revTPSS run on rock-salt BaS finished: cell volume V = 264.9 Å³, number of atoms in the cell = 8
r²SCAN run on TmFe2O4 (space group R-3m) finished: volume of the conventional unit cell (hexagonal axes, Z = 3) = 252.8 Å³
r²SCAN+rVV10 run on C12H12BiBr3N2 (space group P-1) finished: unit cell volume (60 atoms) = 765.6 Å³, volume per atom = 12.76 Å³
r²SCAN+rVV10 run on SrGe2 (space group P-3m1) finished: volume of the conventional unit cell = 75.00 Å³, number of atoms in the cell = 3, volume per atom = 25.00 Å³
r²SCAN+SOC run on Ag7Ga intermetallic (space group Fmmm) finished: unit cell volume (Z = 4) = 546.0 Å³
PBEsol run on Ti3InH (titanium indium hydride) (space group P63/mmc) finished: conventional cell volume (Z = 2) = 141.2 Å³, volume per atom = 14.12 Å³
PBEsol run on Mg2SiTe4 (space group I-42m) finished: cell volume V = 468.3 Å³, number of formula units Z = 2, volume per atom = 33.45 Å³
optB88-vdW run on SrAuAs (strontium gold arsenide) (space group P63/mmc) finished: volume of the unit cell (Z = 2) = 150.6 Å³
r²SCAN+D3(BJ) run on C28H16S2 (space group P21/c) finished: unit cell volume (Z = 2) = 908.1 Å³, volume per atom = 9.871 Å³
r²SCAN+rVV10 run on Hf4AlC2 (space group Cmcm) finished: conventional cell volume = 443.2 Å³, number of atoms in the cell = 28, volume per atom = 15.83 Å³
PET-OMAD-S (machine-learned potential) run on CaCu2Si2 (space group I4/mmm) finished: unit cell volume (Z = 2) = 157.1 Å³
HSE06+D3 run on Rb12As4Se11 (space group P1) finished: volume of the unit cell (Z = 1) = 940.1 Å³